[DFT-r2SCAN] Ta3Nb3Ir2 (space group R32, No. 155): calculated E_g (with SOC) = 0.00 eV
[DFT-r2SCAN] CaF2-type PtAl2: ħω_ph at 50% of cumulative ρ(77 K) = 10 meV
[r2SCAN with HSE06 band edges] Mg2SnGeP4 (space group I-4), Sb on Sn's site: (+1/0) charge transition level above the VBM = 1.57 eV, donor ionization energy (+1/0) = 0.70 eV, acceptor ionization energy (0/-1) = 1.91 eV, (0/-1) charge transition level below the CBM = 0.37 eV
[DFT-HSE06] Gd2S3-type Y2O3: calculated min. direct gap = 4.28 eV [experimental value: Y2O3 (Ia-3): band gap = 5.6 eV (approximate)]
[DFT-r2SCAN] Mg4Au2In5 (space group P2/m, No. 10): absorption cross section per particle volume (C_abs/V) for a small sphere immersed in water, 400 to 700 nm = 8.2 μm²/μm³, absorption cross section per particle volume (C_abs/V) for a small sphere immersed in water, 700 to 1350 nm = 1.5 μm²/μm³
[r2SCAN with spin–orbit coupling] rock salt CdO (remark: The undoped crystal's own electrons and holes change the coefficient by 10 μV/K or more up to 10¹⁹ per cm³ at 300 K, up to 10²⁰ at 600 K and up to 10²¹ at 900 K, and the second set's often at heavier doping and lower temperature too. Those values, of which some even have their sign reversed, hang on the gap, and on giving electrons and holes the same relaxation time. r2SCAN usually makes a gap too narrow. HSE06 gives these bands a gap of 0.88 eV): intrinsic conductivity normalised by the relaxation time τ at 300 K = 0.67 ×10¹⁸ per Ω m s, intrinsic conductivity normalised by the relaxation time τ at 600 K = 3.3 ×10¹⁸ per Ω m s, intrinsic conductivity normalised by the relaxation time τ at 900 K = 7.1 ×10¹⁸ per Ω m s
[r2SCAN+rVV10 with HSE06 band edges] sulvanite-type Cu3TaTe4, point defect Ti_Ta, in the growth environment that most promotes this defect: defect formation energy ΔH_D,q (q = 0, E_F = E_V) = 0.47 eV, defect formation energy ΔH_D,q (q = -1, E_F = E_V) = 0.57 eV
[DFT-r2SCAN] CaYRu4 (space group F-43m): ħω_p = 5.20 eV, root-mean-square Fermi velocity = 4.51 ×10⁵ m/s, product of electrical resistivity ρ and carrier mean free path λ = 8.88 ×10⁻¹⁶ Ω m², current spin polarisation P = -2 %